First-principles data

Task: estimate the MS0 result for SrCu4P2 in #166.
Answer: average DOS within approximately ±0.2 eV of the Fermi level 0.230 states/eV per atom

Q: What does rMS-RPBEl give for Nb3Ga4 in #71?
A: The average DOS within approximately ±0.2 eV of the Fermi level is 0.433 states/eV per atom.

Task: estimate the TM result for Ti2AgAl3 in #65.
Answer: average DOS within approximately ±0.2 eV of the Fermi level 0.483 states/eV per atom

Q: What does HSE06 give for TiTa2Mn in P4/mmm?
A: The average DOS within approximately ±0.2 eV of the Fermi level is 0.639 states/eV per atom, the average electron speed at the Fermi level is 5.001 10⁵ m/s, the Voigt–Reuss–Hill shear modulus is 105.5 GPa, the polycrystalline Young's modulus (Hill) is 268.1 GPa, the stiffness matrix element C11 is 386.2 GPa and the stiffness matrix element C12 is 93.64 GPa.

Q: What does optB88-vdW give for Ga2SSe2 in #160?
A: The average DOS within approximately ±0.2 eV of the Fermi level is 0.249 states/eV per atom.

Task: estimate the r2SCAN result for FeMn3Ni3 in #160 (+0.8% uniaxial strain along [0001]).
Answer: average DOS within approximately ±0.2 eV of the Fermi level 1.478 states/eV per atom, energy difference ΔE with respect to the unstrained lattice 0.955 meV/atom and σ_uniaxial (tensile > 0) 3.529 GPa

Q: What does SOGGA give for CoCuAg8 in Cmmm (on the lattice of CoCuPt8) (remark: doubtful)?
A: The average DOS within approximately ±0.2 eV of the Fermi level is 0.542 states/eV per atom.

Task: estimate the rSCAN result for Pt7Cu in #225 (at 10 GPa).
Answer: average DOS within approximately ±0.2 eV of the Fermi level 1.116 states/eV per atom

Task: estimate the PBEsol result for a (010) film of HfIn2 (about 14 Å thick, with Cd for the outermost In).
Answer: average DOS within approximately ±0.2 eV of the Fermi level 0.582 states/eV per atom

Q: What does PBEsol give for SnTe3 in P4/mmm (remark: doubtful)?
A: The average DOS within approximately ±0.2 eV of the Fermi level is 0.519 states/eV per atom and the average electron speed at the Fermi level is 9.366 10⁵ m/s.

Q: What does HSE12s give for Co3Zn (11-20) in #187 (7.5 Å film) (remark: doubtful: the cells may be in different spin or electronic states, so their differences needn't come from the stated change)?
A: The average DOS within approximately ±0.2 eV of the Fermi level is 0.176 states/eV per atom, the spin polarization near the Fermi level is 38.08 % and the max. atomic spin moment ms is 2.354 Bohr magnetons.

Q: What does SOGGA11 give for PtV2S6 in #12 (+2% uniaxial strain along [010])?
A: The average DOS within approximately ±0.2 eV of the Fermi level is 0.196 states/eV per atom.